Calculated properties

crystal & symmetry & method & result \\
\hline
CoGaTeO6 & P42nm & r2SCAN+U & minimum cobalt–oxygen bond distance d$_{min}$ 1.91 Å; minimum tellurium–oxygen bond distance d$_{min}$ 1.92 Å; minimum gallium–oxygen bond distance d$_{min}$ 1.94 Å \\
CeMnIrO₆ & P3̄1c, #163 & r2SCAN+U & minimum iridium–oxygen bond distance d$_{min}$ 1.95 Å; minimum manganese–oxygen bond distance d$_{min}$ 2.15 Å; minimum cerium–oxygen bond distance d$_{min}$ 2.24 Å \\
In$_{12}$Mg$_{17}$ & I$\bar{4}$3m & r2SCAN meta-GGA & minimum magnesium–indium bond distance d$_{min}$ 2.93 Å; shortest Mg–Mg distance 3.18 Å \\
Au$_{12}$In$_3$Mg & P4/mmm & r2SCAN meta-GGA & shortest Au–Au distance 2.89 Å; minimum magnesium–gold bond distance d$_{min}$ 2.89 Å; minimum gold–indium bond distance d$_{min}$ 2.95 Å \\
ZrBr3 & P63/mcm & r2SCAN+rVV10 & minimum zirconium–bromine bond distance d$_{min}$ 2.70 Å \\
CoGe & Pnma & r2SCAN meta-GGA & minimum cobalt–germanium bond distance d$_{min}$ 2.33 Å \\
Cl$_6$EuK$_2$Li & Fm$\bar{3}$m & r2SCAN+rVV10 & minimum lithium–chlorine bond distance d$_{min}$ 2.49 Å; minimum europium–chlorine bond distance d$_{min}$ 2.65 Å; minimum potassium–chlorine bond distance d$_{min}$ 3.63 Å \\
ZrMo$_2$O$_8$ (zirconium(IV) molybdate) & C2/m & r2SCAN+rVV10 & minimum molybdenum–oxygen bond distance d$_{min}$ 1.72 Å; minimum zirconium–oxygen bond distance d$_{min}$ 2.07 Å \\
Cl$_5$InPbZn & C2/c & r2SCAN+rVV10 & minimum zinc–chlorine bond distance d$_{min}$ 2.27 Å; minimum lead–chlorine bond distance d$_{min}$ 2.79 Å; minimum indium–chlorine bond distance d$_{min}$ 2.91 Å \\
BaCuSi2O6 & I41/acd & r2SCAN meta-GGA & minimum silicon–oxygen bond distance d$_{min}$ 1.61 Å; minimum copper–oxygen bond distance d$_{min}$ 1.93 Å; minimum barium–oxygen bond distance d$_{min}$ 2.68 Å \\
N$_2$STi$_2$ & P6$_3$/mmc & r2SCAN meta-GGA & minimum titanium–nitrogen bond distance d$_{min}$ 1.99 Å; minimum titanium–sulfur bond distance d$_{min}$ 2.67 Å \\
CuGaMg & Pnma & r2SCAN meta-GGA & minimum copper–gallium bond distance d$_{min}$ 2.46 Å; minimum magnesium–copper bond distance d$_{min}$ 2.72 Å \\
Co$_4$Ti$_5$Zr & P4/mmm & r2SCAN meta-GGA & minimum titanium–cobalt bond distance d$_{min}$ 2.59 Å; shortest Zr–Zr distance 3.01 Å \\
Mg$_2$C$_3$ (dimagnesium tricarbide) & C2/m & r2SCAN meta-GGA & shortest C–C distance 1.32 Å; minimum magnesium–carbon bond distance d$_{min}$ 2.23 Å \\
CoF$_6$Fr$_2$Na & C2/m & r2SCAN+U & minimum cobalt–fluorine bond distance d$_{min}$ 1.91 Å; minimum sodium–fluorine bond distance d$_{min}$ 2.30 Å; minimum francium–fluorine bond distance d$_{min}$ 3.16 Å \\
Nb$_5$Ta$_2$Ti$_5$ & C2/m & r2SCAN meta-GGA & shortest Nb–Nb distance 2.78 Å; minimum tantalum–niobium bond distance d$_{min}$ 2.78 Å; minimum titanium–niobium bond distance d$_{min}$ 2.80 Å; shortest Ti–Ti distance 2.83 Å \\